First-principles data

Q: What does SG4 give for orthorhombic Nb-Ru compound Nb<sub>5</sub>Ru (Cmmm)?
A: The cell volume V is 200.3 Å³, the number of atoms in the cell is 12 and the volume per atom is 16.69 Å³.

Task: estimate the GFN1-xTB (tight binding) result for cubic indium arsenide InAs (Pa-3).
Answer: unit cell volume (Z = 8) 384.5 Å³

Q: What does PBE give for Na2HfWO6 (R-3)?
A: The volume of the unit cell (hexagonal axes) is 369.8 Å³ and the number of formula units Z is 3.

Task: estimate the r2SCAN+rVV10 result for monoclinic barium actinium uranium arsenide Ba<sub>3</sub>Ac<sub>2</sub>UAs<sub>6</sub> (C2/m).
Answer: unit cell volume 783.6 Å³ and number of formula units Z 2

Q: What does MACE-MPA-0 (machine-learned potential) give for GaBAsSb (Pmm2) (remark: doubtful: it relaxed to a cell whose proportions differ from the given one's by over 8%)?
A: The unit cell volume is 81.83 Å³ and the number of atoms in the cell is 4.

Task: estimate the PBE result for tetragonal In<sub>5</sub>PAs<sub>4</sub> (I-4).
Answer: cell volume V 583.8 Å³ and number of formula units Z 2

Task: estimate the r2SCAN+rVV10 result for orthorhombic thallium copper sulfide TlCuS (Pnma).
Answer: unit cell volume (12 atoms) 269.5 Å³

Task: estimate the PET-MAD-S 1.6+D3(BJ) (machine-learned potential) result for monoclinic TeSe<sub>2</sub> (C2) (remark: doubtful: it relaxed to a cell whose proportions differ from the given one's by over 8%).
Answer: unit-cell volume 173.1 Å³ and number of formula units Z 2

Q: What does PBEsol give for tetragonal Ag-Cu compound Ag<sub>2</sub>Cu<sub>3</sub> (I4/mmm)?
A: The unit cell volume is 134.9 Å³ and the number of atoms in the cell is 10.

Q: What does r2SCAN+rVV10 give for tetragonal Sr<sub>4</sub>As<sub>2</sub>S (I-42d)?
A: The volume of the unit cell (Z = 4) is 807.2 Å³ and the volume per atom is 28.83 Å³.

Task: estimate the r2SCAN+rVV10 result for orthorhombic Hg<sub>2</sub>ZnTe<sub>2</sub>S (Cmc2<sub>1</sub>).
Answer: unit cell volume (Z = 4) 692.4 Å³ and volume per atom 28.85 Å³

Q: What does HSE06 give for triclinic BeInAlSe<sub>3</sub>S (P1)?
A: The unit-cell volume is 163.7 Å³ and the number of atoms in the cell is 7.